PET-OMat-S (machine-learned potential) gives SrPdInGa3 (Cmcm) a cell volume V of 520.8 Å³ and a number of formula units Z of 4.

PET-MAD-S 1.6+D3(BJ) (machine-learned potential) gives Al2B4N5P (R3) a cell volume V (hexagonal axes) of 396.9 Å³, a number of formula units Z of 3 and a volume per atom of 11.02 Å³.

GGA-PBEsol predicts that cubic tin (Pm3̄n, #223) has a cell volume V (8 atoms) of 214.5 Å³ and a volume per atom of 26.81 Å³.

r²SCAN gives ScZrCo2 (Cmmm) a cell volume V of 128.7 Å³ and a number of formula units Z of 2.

r²SCAN+rVV10 predicts that Nd2O3 (P-3m1) has a cell volume V (5 atoms) of 76.60 Å³.

r²SCAN+rVV10 predicts that tetragonal lead tetrafluorostannate has a cell volume V of 187.4 Å³, a number of formula units Z of 2 and a volume per atom of 15.62 Å³.

r²SCAN+U+rVV10 gives Rb2CrCl6 (Fm-3m) a cell volume V of 928.8 Å³ and a number of atoms in the cell of 36.

GGA-PBE gives trigonal LuLa₃O₆ (P3m1, #156) a cell volume V of 156.4 Å³ and a number of formula units Z of 1.